Task: estimate the r2SCAN result for BaBi3 [P63/mmc].
Answer: unit cell volume (8 atoms) 303.4 Å³

Q: What does HISS give for Co<sub>2</sub>Ca<sub>2</sub>CSi [C2/m]?
A: The unit cell volume (12 atoms) is 199.1 Å³.

Q: What does PET-MAD-S 1.6 (machine-learned potential) give for TiZrHfN<sub>3</sub> [P3m1]?
A: The unit cell volume is 66.86 Å³, the number of atoms in the cell is 6 and the volume per atom is 11.14 Å³.

Task: estimate the r2SCAN result for WVGeSi<sub>3</sub> [P4mm].
Answer: unit cell volume (Z = 1) 80.55 Å³ and volume per atom 13.42 Å³